Nb2C (Pnma), dilute Ta solute / r2SCAN / tantalum heat of solution -0.48 eV / heat of solution of tantalum at its solubility limit -0.03 eV / ΔV per Ta atom -0.4 Å3
NW₂ (P6₃/mmc), isolated Ta impurity / r2SCAN / tantalum heat of solution -0.86 eV / heat of solution of tantalum at its solubility limit 0.93 eV / ΔV per Ta atom 1.9 Å3